IrMn7 (Fm-3m) | OFR2 (remark: doubtful) | total magnetic moment 4.42 μB per formula unit
K3NaCrCl6 (R-3m) | LAK (remark: another spin order may be lower) | magnetic moment 4.00 μB/formula unit
Cs2AgBiF6 (Fm-3m) | HSE06 | net moment 0.00 μB/formula unit
LuYTa2O8 (C2) | PBE0 | magnetic moment per formula unit 0.00 μB
SrMnIn3 (Pm-3m) | r2SCAN+rVV10 | total spin moment 0.00 μB per formula unit
Na3Sb(AsF6)2F6 (P312) | r²SCAN | total magnetic moment 0.00 μB per formula unit
Na6MnAs3P (P63mc) | PBE (remark: another spin order may be lower) | net moment 1.03 μB/formula unit
Fe5Ga2Si (I4/mmm) | r²SCAN | net magnetic moment 0.00 μB/formula unit
Zr4NbHgCdTlB8 (P3m1) | r²SCAN | total magnetic moment per formula unit 0.00 μ_B
Fe3Ir4Al8 (Pm-3m) | r²SCAN | total magnetic moment per formula unit 0.00 μ_B
CuIn2AsSe2 (I-4m2) | r2SCANh | magnetic moment 0.00 μB/formula unit
Na6TiCr2F18 (P321) | PBE+U (remark: another spin order may be lower) | total spin moment 4.00 μB/formula unit
Ti5NbSb2 (P-4m2) | r²SCAN | total magnetic moment 4.4 μB per formula unit
Ru7B3 (P63mc) | r²SCAN | total magnetic moment 0.00 μB per formula unit
TiV6W5 (Immm) | r²SCAN | net magnetic moment 0.94 μB per formula unit
TaCo2 (Fd-3m) | r²SCAN | magnetic moment 3.13 μB per formula unit